Simulation summary

SnAg₃NaSe₄ (P4̄3m, #215)
functional: r2SCAN meta-GGA
cell volume (9 atoms): 270.2 Å³

Ag₃TeSe₄ (C2/m, #12)
functional: PET-OMAD-S (machine-learned potential)
unit cell volume: 343.8 Å³
number of atoms in the cell: 16
volume per atom: 21.49 Å³

β′-AgZn (Pm3̄m, #221)
functional: r2SCAN meta-GGA
volume of the unit cell (Z = 1): 31.05 Å³
volume per atom: 15.52 Å³

MoFeCl₄ (P4̄2c, #112)
functional: r²SCAN+U+rVV10
unit cell volume (Z = 2): 307.8 Å³
volume per atom: 25.65 Å³

CoRb₃Cs₃O₄ (P6₃mc, #186)
functional: PBE+U
volume of the unit cell (22 atoms): 555.1 Å³

Zn₃PCl₃ (Pm, #6)
functional: HSE06 hybrid DFT
unit cell volume: 174.7 Å³
number of atoms in the cell: 7

AgAuZr₂ (Cmmm, #65)
functional: r²SCAN+rVV10
volume of the conventional unit cell (8 atoms): 153.7 Å³

HfScSrBaO₆ (F4̄3m, #216)
functional: r2SCAN meta-GGA
conventional cell volume: 571.2 Å³
number of formula units Z: 4

PdCuP (F4̄3m, #216)
functional: DFT-LDA
unit-cell volume: 167.1 Å³
number of formula units Z: 4

OsOBr (Pmmn, #59)
functional: r²SCAN+D3
volume of the conventional unit cell: 107.5 Å³
number of formula units Z: 2

BaGa2HfO6 (R-3)
functional: MACE-MPA-0+D3(BJ) (machine-learned potential)
unit-cell volume (hexagonal axes): 458.7 Å³
number of formula units Z: 3
volume per atom: 15.29 Å³

MgSiN₂ (magnesium silicon nitride) (R3̄m, #166)
functional: DFT-LDA
cell volume V (hexagonal axes, 12 atoms): 98.63 Å³
volume per atom: 8.220 Å³

NbCuBa₂O₆ (I4₁/amd, #141)
functional: r2SCAN meta-GGA
unit cell volume: 1054 Å³
number of atoms in the cell: 80
volume per atom: 13.18 Å³

ZnHf (P4/mmm, #123)
functional: WC
unit cell volume: 34.47 Å³
number of formula units Z: 1
volume per atom: 17.24 Å³

CeRuGe5 (C2/m)
functional: r2SCAN meta-GGA
cell volume: 548.5 Å³
number of atoms in the cell: 28

NbTaN₂ (Imm2, #44)
functional: PET-MAD-S 1.6 (machine-learned potential)
unit cell volume (8 atoms): 86.80 Å³
volume per atom: 10.85 Å³